Simulation summary

Formula & Space group & Case & Functional & Remark & Result \\
\hline
YNi₃Ga₄ & P4/mmm, No. 123 & - & r2SCAN & - & plasma frequency 5.77 eV; rms Fermi velocity 6.01 ×10⁵ m/s; resistivity times mean free path 9.25 ×10⁻¹⁶ Ω m²; lowest plasma frequency 4.51 eV; highest plasma frequency 6.30 eV; resistivity times mean free path along best axis 7.96 ×10⁻¹⁶ Ω m² \\
Cs2LiPuI6 & C2/m & - & r²SCAN+rVV10 & - & electron density of states mass 16 m_e; effective density of conduction states at 300 K 1.7e+21 per cm³; distance to the next conduction band of its spin 0.00 eV; hole density of states mass 19 m_e; effective density of valence states at 300 K 2.1e+21 per cm³; distance to the next valence band of its spin 0.12 eV \\
Sc5Ni4Al & P4/mmm & - & r2SCAN & - & interband ε2 (0.5 eV) 48; interband ε2 (0.75 eV) 25; interband ε2 (1 eV) 15; interband ε2 (1.25 eV) 13; interband ε2 (1.5 eV) 10; interband ε2 (2 eV) 10 \\
Ge & - & Al(Ge)–Hᵢ center & HSE06 & - & binding energy (positive if they attract) (Al_Ge(-1) + H_i(+1) → Al_Ge–H_i(0)) 0.68 eV \\
Sc₅Ru₆Sb & Immm, No. 71 & - & r2SCAN & - & states at the Fermi level per eV per atom of its element (Sc 3d) 0.25; states at the Fermi level per eV per atom of its element (Ru 4d) 0.49; states at the Fermi level per eV per atom of its element (Sb 5s) 0.030; states at the Fermi level per eV per atom of its element (Sb 5p) 0.23 \\
C₇H₅N & Pc, No. 7 & - & HSE06+D3 & - & calculated band gap 4.6 eV \\
(110)-oriented K₂Fe(SO₄)F₃ surface & Pbcn, No. 60 & outermost layer half a plane of O, subsurface K, from the bulk band edges & r²SCAN+U & - & surface ionization energy 6.4 eV \\
L10 NiZn & - & - & r2SCAN & - & interband ε2 (0.5 eV) 29; interband ε2 (0.75 eV) 19; interband ε2 (1 eV) 18; interband ε2 (1.25 eV) 20; interband ε2 (1.5 eV) 19; interband ε2 (2 eV) 13 \\
(110)-oriented RhAl₄Ge surface & I4₁/amd, No. 141 & 4.2 Å thin film & PBEsol & - & surface energy 1.3 J/m² \\
ZnGaAlO4 & Imma & In on Zn's site, in the growth that favours it most & r²SCAN with HSE06 band edges & further charges may be stable & formation energy with Fermi level in mid gap -0.39 eV \\
K₄Ce₃S₈ & R3̄m, No. 166 & - & r²SCAN+rVV10 shifted to the HSE06 gap & - & refractive index at 589 nm (across c) 2.66; refractive index at 589 nm (along c) 2.23 \\
V₄OF₁₁ & C2, No. 5 & - & r²SCAN+U & - & nearest neighbours (V–O) 1.76 Å; nearest neighbours (V–F) 1.92 Å \\
Ca₄MgGa₂ & R3̄m, No. 166 & - & r2SCAN & - & bulk modulus 31 GPa \\
TiPt₅Be₄ & P4/mmm, No. 123 & - & r2SCAN & - & magnetic moment 0.0 μB per atom \\
Ge₅Si₃ & R3m, No. 160 & +2.4% uniaxial strain parallel to [112̄0] & GFN1-xTB (tight binding) & doubtful: the gap is so narrow that the bands may be crossed or inverted & calculated smallest direct gap 0.599 eV \\
Zn₄Se₃S & P4̄3m, No. 215 & - & r2SCAN & - & energy above hull 7 meV/atom; cohesive energy 2.93 eV/atom; density 5.02 g/cm³ \\